{"formula": "Ta3Mn2", "sg": "I4/mmm", "xc": "r²SCAN", "unit cell volume [Å³]": 149.4, "number of formula units Z": 2, "volume per atom [Å³]": 14.94}
{"formula": "LaCuP", "sg": "I41md", "xc": "GGA-PBEsol", "cell volume [Å³]": 231.3, "number of formula units Z": 4}
{"formula": "tetragonal Sn2FeBaO6", "sg": "No. 123", "xc": "MACE-MPA-0 (machine-learned potential)", "conventional cell volume [Å³]": 138.4, "number of formula units Z": 1, "volume per atom [Å³]": 13.84}
{"formula": "orthorhombic Sr3BaO8", "sg": "No. 69", "xc": "GGA-PBEsol", "unit cell volume [Å³]": 747.8, "number of atoms in the cell": 48, "volume per atom [Å³]": 15.58}